First-principles data

* Co3 Ge2 Mn1 (P-3m1): r²SCAN G 66 GPa
* Ba1 Ge1 O6 Te1 (P312), T/K = 300: r²SCAN median heat-carrier MFP 27 nm, median group velocity of heat-carrying phonons 2.8 km/s, median relaxation time of heat-carrying phonons 11 ps
* Ca1 O10 P2 Ti2 (Fdd2): r²SCAN refractive index na (E ∥ a) 2.057, refractive index for light polarized along the b axis 1.847, index of refraction for c-polarized light 1.972
* film of cubic MnO(100) on chalcopyrite ZnSnSb2(100): r2SCAN+rVV10 separation work 0.35 J/m², shortest film–substrate distance 2.94 Å, interfacial dipole shift -0.47 eV